Q: What does r²SCAN+rVV10 give for MgEr2Se4 spinel (at 600 K)?
A: The phonon frequency at 50% of cumulative κ_lat (grain size 100 nm) is 39 1/cm and the phonon frequency at 90% of cumulative κ_lat (grain size 100 nm) is 108 1/cm.

Task: estimate the GW (G0W0 from r²SCAN) result for Al8P5BiAs2 in Pm, #6.
Answer: calculated E_gap 0.90 eV

Task: estimate the DFT-r2SCAN result for Ir2PaCa2 in C2/c, #15.
Answer: plasma frequency ω_p 1.93 eV, Fermi-surface rms average of v_F 2.82 ×10⁵ m/s, figure of merit ρ_0λ 39.7 ×10⁻¹⁶ Ω m², smallest intraband plasma frequency 1.62 eV, highest plasma frequency ω_p in any direction 2.37 eV and resistivity × MFP along the best axis 28.0 ×10⁻¹⁶ Ω m²

Task: estimate the r²SCAN with HSE06 band edges result for Fe substituting for Nb (Fe_Nb) in Nb3CuO8 in P21/c, #14 (site 4e at 0.25 0.75 0.42) (remark: further charges may be stable).
Answer: ZPL energy for hole capture by the -3 charge state 1.35 eV, lattice relaxation energy for hole capture by the -3 charge state 0.23 eV, mean phonon energy E_ph for capture of a hole by the -3 charge state 69 meV, Huang–Rhys factor (lower bound) for hole capture in the -3 charge state 3.4, crossing-point barrier for nonradiative multiphonon hole capture by the center in charge state -3 1.34 eV and peak emission energy E_em for hole capture at charge -3 (if radiative) 1.12 eV

Task: estimate the DFT-HSE06 result for Sc4Ca3O8 in R-3m, #166.
Answer: magnetic moment per atom 0.00 Bohr magnetons per atom

Task: estimate the r²SCAN+SOC result for electron transport in Ca2VO7As in Cm, #8 (remark: The electrons are so heavy that they may hop rather than move in bands, which the calculation assumes).
Answer: thermopower S with 1e+18 carriers/cm³ at 300 K -804 uV/K, thermopower S with 1e+19 carriers/cm³ at 300 K -606 uV/K, thermopower S with 1e+20 carriers/cm³ at 300 K -408 uV/K and thermopower S with 1e+21 carriers/cm³ at 300 K -215 uV/K

Task: estimate the DFT-r2SCAN result for SnTiScC in P-3m1, #164.
Answer: plasma frequency ω_p 3.66 eV, Fermi-surface rms average of v_F 3.94 ×10⁵ m/s, figure of merit ρ_0λ 16.4 ×10⁻¹⁶ Ω m², smallest intraband plasma frequency 1.87 eV, highest plasma frequency ω_p in any direction 4.28 eV and resistivity × MFP along the best axis 12.5 ×10⁻¹⁶ Ω m²

Task: estimate the DFT-HSE06 result for SnK2I2Cl2 in C2/m, #12.
Answer: calculated E_gap 2.92 eV

Q: What does DFT-HSE06 give for NiF3(01-12) surface in R-3, #148 (outermost layer F, subsurface 2 F, from the bulk band edges)?
A: The surface electron affinity is 7.96 eV.

Task: estimate the G0W0 from HSE06 with spin-orbit coupling result for Ba2LiGe3 in P6/mmm, #191 (start: HSE06).
Answer: energy margin of the topological classification (G0W0) 0.09 eV

Task: estimate the DFT-r2SCAN result for Zn6AgPt5 in Cmmm, #65.
Answer: bare intraband plasma frequency ħω_p 6.94 eV, minimum Drude plasma frequency over polarization directions 6.07 eV, lowest plasmon energy ħω_pl 15.48 eV, negative of the ratio of the real to the imaginary part of the permittivity at 633 nm 0.58, solar absorptance of an opaque sample 33 % and T_vis of a 10 nm film 35 %

Task: estimate the optPBE-vdW result for Co3RuMn4 in Pmmm, #47.
Answer: electronic density of states near the Fermi level (within about 0.4 eV) 0.917 states/eV per atom, spin polarization near E_F 69.98 % and largest local magnetic moment (spin contribution) 2.862 μ_B

Task: estimate the DFT-r2SCAN result for Pt2ScY2 in P4/mbm, #127.
Answer: average partial charge on yttrium by Bader partitioning 1.67 e, average partial charge on scandium by Bader partitioning 1.08 e and average partial charge on platinum by Bader partitioning -2.21 e

Q: What does PBEsol+DMFT give for cubic MnKCl3 (-2% biaxial strain in the (111) plane)?
A: The largest lasting magnetic moment of any d shell in the paramagnetic regime is 4.845 μ_B and the max. d-shell μ_inst is 4.861 μ_B.

Task: estimate the DFT-r2SCAN result for Pd3Sc4Ge in R-3m, #166.
Answer: absorption cross section per unit volume of a small sphere in water from 400 to 700 nm 22 μm²/μm³ and absorption cross section per unit volume of a small sphere in water from 700 to 1350 nm 8.8 μm²/μm³

Q: What does r²SCAN+rVV10 give for the TaSi2 (0001) (C40 structure)–AgMg (110) interface?
A: The ideal work of separation is 2.33 J m⁻², the adhesion work (no more than twice the surface energy of the metal) is 2.18 J m⁻², the wetting angle is 0 deg and the film–substrate separation is 2.25 Å.

Q: What does r²SCAN shifted to the HSE06 gap give for GaBiSr2O6 in P21/c, #14?
A: The RI at 589 nm (4° from the c axis) is 2.39, the refractive index along the b axis at 589 nm is 2.40 and the RI at 589 nm (almost normal to the bc plane) is 2.40.

Q: What does HSE06+D3(BJ) give for YLa2F3Br6 in C2/m, #12?
A: The formation energy per atom is -3.00 eV atom⁻¹.

Task: estimate the r²SCAN with HSE06 band edges result for interstitial H (H_i) in SnCd2GeP4 in I-4, #82 (remark: further charges may be stable).
Answer: (-1/+1) thermodynamic transition level above the valence band edge 1.31 eV and (-1/+1) thermodynamic transition level below the conduction band edge 0.09 eV

Task: estimate the r²SCAN+U shifted to the HSE06 gap result for TiFe3Bi3SrO12 in R3, #146.
Answer: refractive index in the long-wavelength limit 2.38, ε_inf 5.64, index of refraction at 589 nm 2.49, static electronic birefringence 0.084, birefringence at 589 nm 0.106 and Abbe number V_d 16

Task: estimate the r²SCAN+U result for MnP4O12 in C2/c, #15.
Answer: calculated lowest direct bandgap 0.84 eV

Q: What does DFT (LDA) give for CdSc2Mg in Fm-3m, #225?
A: The calculated E_gap is 0.00 eV.

Task: estimate the DFT-r2SCAN result for LuNi4Cd in F-43m.
Answer: superconducting Tc (mu* = 0.10) 0.00 K and superconducting Tc (mu* = 0.16) 0.00 K

Q: What does DFT-r2SCAN give for GaNbTi in P63/mmc, #194?
A: The formation energy per atom is -0.47 eV atom⁻¹.

Task: estimate the r²SCAN+rVV10 result for La2SrTe4 in I-42d, #122 (at 300 K).
Answer: lattice thermal conductivity along the a axis 1.3 W/m-K, κ_L,b 1.3 W/m-K and phonon thermal conductivity parallel to c 1.4 W/m-K

Q: What does DFT-r2SCAN give for SnRh2Sb in Pmn21, #31?
A: The Rh 4d orbital occupancy per atom is 8.5, the occupied Rh 4d band center relative to the Fermi level is -2.64 eV, the Sn 5s orbital occupancy per atom is 1.4, the occupied Sn 5s band center relative to the Fermi level is -7.71 eV, the Sn 5p orbital occupancy per atom is 2.5 and the occupied Sn 5p band center relative to the Fermi level is -3.40 eV.

Q: What does DFT-r2SCAN give for AlCu2SrS4 in I-42m, #121?
A: The PDOS(E_F) of strontium 4d orbitals per eV per atom of Sr is 0.036, the PDOS(E_F) of copper 3d orbitals per eV per atom of Cu is 0.59, the PDOS(E_F) of aluminum 3p orbitals per eV per atom of Al is 0.039 and the PDOS(E_F) of sulfur 3p orbitals per eV per atom of S is 0.33.

Q: What does r²SCAN with HSE06 band edges give for Mg on Al's site in GaAlO3 in R32?
A: The 0–0 transition energy for electron capture starting from charge state 0 is 4.84 eV, the reorganization energy for electron capture by the q = 0 defect is 1.18 eV, the average phonon energy for electron capture in charge state 0 is 64 meV, the lower-bound Huang-Rhys factor for capture of an electron by the defect with charge 0 is 18.5, the classical barrier height E_b for radiationless electron capture at defect charge 0 is 2.84 eV and the peak photon energy emitted if electron capture by the 0 charge state is radiative is 3.66 eV.

Q: What does DFT-r2SCAN give for Fe2LaGe2 in I4/mmm, #139 (+1.6% uniaxial strain along [100])?
A: The lowest ω_opt(Γ) (< 0 if imaginary) is 107.5 1/cm.

Q: What does DFT-r2SCAN give for Co2Er3Ge4 in C2/m, #12?
A: The bulk modulus K is 103 GPa.

Task: estimate the DFT-r2SCAN result for CuIrHf4 in Cmmm, #65.
Answer: optical reflectivity R at 450 nm 55 %, optical reflectivity R at 550 nm 55 %, optical reflectivity R at 633 nm 53 % and optical reflectivity R at 650 nm 54 %

Task: estimate the DFT-HSE06 result for β-Al2Ca3N4(100) surface (outermost layer a half layer of Ca, subsurface CaN, from the bulk band edges).
Answer: surface electron affinity -1.29 eV